First-principles data

With revTPSS, we obtain for BN (F-43m) a TO phonon frequency at Γ of 1024 1/cm. As measured, BN (F-43m) has a zone-centre TO phonon of 1055 cm⁻¹ (cubic, polycrystal, Raman scattering).
With PBE+D3, we obtain for cubic perovskite KMgF3 (remark: the highest polar mode's) a TO phonon frequency at Γ of 451 1/cm.
With HSE06+D3, we obtain for rocksalt NbC (Fm-3m) a TO phonon frequency at Γ of 580 1/cm. As measured, it has a zone-centre TO phonon of 17 THz (zone-centre optical mode, TO and LO not distinguished).